Computed values

Crystal & Space group & Functional & Result \\
\hline
Nb3Mn5Co3Ga & P3m1 & PET-OMat-S (machine-learned potential) & unit cell volume 153.5 Å³; number of atoms in the cell 12 \\
Sr6Ag2Ga & Fmmm & r2SCAN & unit cell volume 1357 Å³; number of formula units Z 4 \\
CoPb & Pm-3m & PET-OMat-S (machine-learned potential) & unit cell volume 36.46 Å³; number of atoms in the cell 2; volume per atom 18.23 Å³ \\
AlAg & R-3m & PBE+rVV10L & unit cell volume (hexagonal axes, 6 atoms) 100.2 Å³ \\
wolframite-type ScTaO4 & P2/c & r2SCAN & unit cell volume 139.7 Å³; number of formula units Z 2 \\
MgGa & P42/mnm & r2SCAN & unit cell volume 347.0 Å³; number of atoms in the cell 16 \\
Ta5WAs6 & Amm2 & PBEsol & unit cell volume (24 atoms) 395.3 Å³; volume per atom 16.47 Å³ \\
GeSb4S7 & P-3m1 & r2SCAN+D4 & unit cell volume (12 atoms) 284.3 Å³ \\
CsCl-type MgTb & - & PBEsol & unit cell volume 53.33 Å³; number of formula units Z 1; volume per atom 26.67 Å³ \\
Ti2Si2O7 & C2/m & r2SCAN & unit cell volume (Z = 2) 242.9 Å³ \\
TaCo3 & P63/mmc & HSE06 & unit cell volume 91.98 Å³; number of atoms in the cell 8 \\
CsCl-type CaTe & - & PBEsol & unit cell volume 57.60 Å³; number of atoms in the cell 2 \\
RaSrBiI & R3m & r2SCAN+rVV10 & unit cell volume (hexagonal axes) 541.9 Å³; number of formula units Z 3 \\
KBaPt2 & Pmmn & PBE & unit cell volume (8 atoms) 252.9 Å³; volume per atom 31.61 Å³ \\
NaInAs & P-1 & PBEsol & unit cell volume 159.4 Å³; number of formula units Z 2; volume per atom 26.56 Å³ \\
HfCrFe2 & P4/mmm & PW91 & unit cell volume 52.75 Å³; number of atoms in the cell 4; volume per atom 13.19 Å³ \\
CdSnTeO6 & P312 & HSEsol & unit cell volume 113.2 Å³; number of formula units Z 1 \\
Li2Tl & Cmcm & r2SCAN & unit cell volume (12 atoms) 227.0 Å³ \\
wurtzite-derived Mg2SbN3 & - & PBEsol & unit cell volume (Z = 4) 324.8 Å³ \\
KTaO3 & Pm-3m & PBEsol & unit cell volume 63.30 Å³; number of formula units Z 1; volume per atom 12.66 Å³ \\
GaInF4 & C2/c & r2SCAN & unit cell volume 341.5 Å³; number of formula units Z 4 \\
Ca2Ir2Zn3Ga & Cm & r2SCAN & unit cell volume (Z = 2) 304.0 Å³; volume per atom 19.00 Å³ \\
Y2Si2O7 & Fd-3m & BLYP & unit cell volume 934.6 Å³; number of atoms in the cell 88; volume per atom 10.62 Å³ \\
Ga2Al4As3Sb3 & Cm & PBEsol & unit cell volume 619.5 Å³; number of formula units Z 2; volume per atom 25.81 Å³ \\